r2SCAN meta-GGA run on monoclinic Ba4Ir3O10 in No. 14 finished: isochoric heat capacity (50 K) = 94 J/(mol K), isochoric heat capacity (100 K) = 184 J/(mol K), isochoric heat capacity (200 K) = 296 J/(mol K), isochoric heat capacity (298 K) = 350 J/(mol K), isochoric heat capacity (600 K) = 401 J/(mol K), isochoric heat capacity (1000 K) = 416 J/(mol K)
r2SCAN meta-GGA run on orthorhombic Co2YZn5 in No. 71 finished: energy above hull = 156 meV/atom, cohesive energy = 2.72 eV/atom, states at Fermi level = 0.40 per eV per atom, unenhanced Sommerfeld coefficient = 7.52 mJ/(mol K²), density = 7.04 g/cm³